With r2SCAN, we obtain for AuSO4 (space group No. 15) a mean-field estimate of the ordering temperature of 26 K, a paramagnetic Curie–Weiss temperature of -7.4 K, an energy span of the magnon dispersion of 18 meV and a spin-wave velocity along the fastest direction of 6.1 km/s. With r2SCAN+U, we obtain for CoO(SO4) (space group No. 15) a mean-field estimate of the ordering temperature of 145 K, a paramagnetic Curie–Weiss temperature of -76 K, an energy span of the magnon dispersion of 33 meV and a spin-wave velocity along the fastest direction of 15 km/s. Calculations on NaFeN (space group No. 14) with r2SCAN yield a mean-field estimate of the ordering temperature of 1470 K, a paramagnetic Curie–Weiss temperature of -1980 K and an energy span of the magnon dispersion of 244 meV. Calculations on Mn3CrO8 (space group R-3m) with r2SCAN+U+rVV10 yield a mean-field estimate of the ordering temperature of 257 K and a paramagnetic Curie–Weiss temperature of 238 K. Calculations on ScZrAl2 (space group No. 51) with r2SCAN yield a mean-field estimate of the ordering temperature of 113 K and a paramagnetic Curie–Weiss temperature of 113 K. With r2SCAN, we obtain for Ti4FeRh3 (space group P4/mmm) a mean-field estimate of the ordering temperature of 786 K, a paramagnetic Curie–Weiss temperature of 786 K and an energy span of the magnon dispersion of 333 meV. Calculations on FeGaF5 (space group C2/m) with r2SCAN+U yield a mean-field estimate of the ordering temperature of 7.3 K and a paramagnetic Curie–Weiss temperature of -10 K. With r2SCAN+U+rVV10, we obtain for Cd3CoCl8 (space group No. 166) a mean-field estimate of the ordering temperature of 2.1 K, a paramagnetic Curie–Weiss temperature of -6.3 K, an energy span of the magnon dispersion of 0.72 meV and a spin-wave velocity along the fastest direction of 0.57 km/s. Calculations on ZrCrGe (space group No. 62) with r2SCAN yield a mean-field estimate of the ordering temperature of 1640 K, a paramagnetic Curie–Weiss temperature of -1470 K and an energy span of the magnon dispersion of 334 meV. With r2SCAN, we obtain for CaYRu4 (space group No. 216) a mean-field estimate of the ordering temperature of 764 K, a paramagnetic Curie–Weiss temperature of 764 K and an energy span of the magnon dispersion of 683 meV. Calculations on NaMnZr2F11 (space group No. 12) with r2SCAN+U yield a mean-field estimate of the ordering temperature of 1.7 K and a paramagnetic Curie–Weiss temperature of -1.9 K. Calculations on Li3TcO4 (space group No. 59) with r2SCAN yield a mean-field estimate of the ordering temperature of 463 K, a paramagnetic Curie–Weiss temperature of -466 K and an energy span of the magnon dispersion of 148 meV. Calculations on RbGd(NH2)4 (space group C2/c) with r2SCAN yield a mean-field estimate of the ordering temperature of 5.1 K and a paramagnetic Curie–Weiss temperature of -5.0 K. With r2SCAN, we obtain for V6MnFe (space group No. 200) a mean-field estimate of the ordering temperature of 501 K and a paramagnetic Curie–Weiss temperature of -436 K. With r2SCAN, we obtain for Y4MnOS6 (space group No. 186) a mean-field estimate of the ordering temperature of 203 K, a paramagnetic Curie–Weiss temperature of -217 K, an energy span of the magnon dispersion of 20 meV and a spin-wave velocity along the fastest direction of 10 km/s.